Simulation summary

[PET-MAD-S 1.6 (machine-learned potential)] BeAg2GeS4 in I-42m, tetragonal, keeping the BeAg2SnS4 lattice: C44 = 30.32 GPa, Poisson's ratio (Hill) = 0.279, longitudinal sound velocity vl (polycrystalline) = 4.490 km/s, shear sound speed (polycrystalline) = 2.486 km/s, ΘD (elastic) = 298.1 K
[r²SCAN] ZrV4W intermetallic in F-43m, cubic: Re εr at 633 nm wavelength = 4.4, imaginary permittivity ε″ at 633 nm = 42
[r²SCAN] Mg4Rh5In in P4/mmm: average volume per atom = 15.1 Å³/atom
[r²SCAN] Ba3Ti2O7 (barium titanium oxide) in I4/mmm, tetragonal: mass density = 6.01 g cm⁻³, energy above the convex hull of competing phases = 7 meV/atom, cohesive energy = 6.28 eV per atom
[r²SCAN] TiNi5 intermetallic in Cmmm, orthorhombic, -3% [001] uniaxial strain: softest optical mode frequency at q = 0 (negative if unstable) = 168.8 cm⁻¹
[r²SCAN] Mg3ZrRh2 intermetallic in Amm2, orthorhombic: optical reflectivity R at 450 nm = 50 %, optical reflectivity R at 550 nm = 51 %, optical reflectivity R at 633 nm = 52 %, optical reflectivity R at 650 nm = 53 %
[r²SCAN] cubic spinel CdIn2O4: softest optical mode frequency at q = 0 (negative if unstable) = 86.53 cm⁻¹
[HSE06] HoRh3C in Pm-3m, holes: Seebeck coefficient (1e+18 cm⁻³ doping, 600 K) = 4 μV/K, Seebeck coefficient (1e+19 cm⁻³ doping, 600 K) = 5 μV/K, Seebeck coefficient (1e+20 cm⁻³ doping, 600 K) = 11 μV/K, Seebeck coefficient (1e+21 cm⁻³ doping, 600 K) = 92 μV/K
[r²SCAN] NaSrPt6B2 (sodium strontium platinum boride) in P6/mmm, hexagonal: density of states at the Fermi level with spin-orbit coupling = 0.30 per eV per atom
[HSE06] Bi2Cu2O2TeSe(101) in P4mm, tetragonal, Se-terminated, with Cu beneath, from the bulk band edges: surface ionisation energy = 5.10 eV
[r²SCAN] Ba2SnSe3F2 in Pnma, orthorhombic: mass density = 5.35 g cm⁻³, energy above the convex hull of competing phases = -50 meV/atom, cohesive energy = 4.49 eV per atom
[r2SCAN+D3(BJ)] In4AsP3 in Pm-3m, cubic, +2% [110] uniaxial strain: DOS within ~0.2 eV of EF = 0.556 states/eV per atom